Na2ZnO2 (space group R-3m, rhombohedral) was studied in SevenNet-0 (machine-learned potential) (remark: doubtful: it relaxed to a cell whose proportions differ from the given one's by over 8%), where its cell volume V (hexagonal axes) equals 265.7 Å³ and its number of atoms in the cell equals 15.
Within r2SCAN, NaBPO4F (space group Cc) is found to have a unit-cell volume of 382.4 Å³, a number of formula units Z of 4 and a volume per atom of 11.95 Å³.
Within optB88-vdW, In2Ga2SbAs3 (space group R3m, rhombohedral) is found to have a conventional cell volume (hexagonal axes) of 689.9 Å³ and a number of atoms in the cell of 24.
Sc2Mg5In (space group Amm2, orthorhombic) was studied in r2SCAN, where its cell volume equals 357.3 Å³ and its number of atoms in the cell equals 16.
TiCo2Al3 (space group P4/mmm, tetragonal) was studied in OFR2, where its cell volume (6 atoms) equals 76.25 Å³ and its volume per atom equals 12.71 Å³.
SnCdSeTe (space group P63mc) was studied in rev-vdW-DF2, where its unit cell volume (8 atoms) equals 267.9 Å³.
Within PBE+U, Sr4Gd2Pt6O13 (space group Fmmm, orthorhombic) is found to have a unit-cell volume (100 atoms) of 1611 Å³.
Cd6S2Se3Te (space group P3m1) was studied in Stillinger-Weber (force field), where its cell volume equals 331.7 Å³ and its number of atoms in the cell equals 12.
calcium pyrophosphate (space group C2/m, monoclinic) was studied in r²SCAN+rVV10, where its unit-cell volume equals 284.0 Å³ and its number of atoms in the cell equals 22.
TiNi4Ga3 (space group I4/mmm) was studied in r2SCAN, where its unit-cell volume (Z = 2) equals 195.0 Å³.
AuAlTeSe (space group Pmm2, orthorhombic) was studied in vdW-DF-C09, where its volume of the conventional unit cell (Z = 1) equals 97.06 Å³.
Sc2W3O12 (space group R-3c) was studied in r2SCAN, where its volume of the unit cell (hexagonal axes, 102 atoms) equals 1969 Å³ and its volume per atom equals 19.30 Å³.
Within r2SCAN, L21 VFe2Al is found to have a unit cell volume of 183.2 Å³ and a number of atoms in the cell of 16.
Within r2SCAN, Cs2In2As2O (space group C2/m) is found to have a cell volume V (14 atoms) of 422.1 Å³ and a volume per atom of 30.15 Å³.
Within PBEsol, SrZnBi2 (space group I4/mmm, tetragonal) is found to have a volume of the unit cell of 454.1 Å³ and a number of atoms in the cell of 16.
Within r2SCAN, Rb2MgCdF6 (space group Fm-3m, cubic) is found to have a unit cell volume of 603.0 Å³, a number of atoms in the cell of 40 and a volume per atom of 15.07 Å³.